Computed values

- PtRuCuAl (space group P42/mmc): PBEsol formation energy from the elements -0.39 eV/atom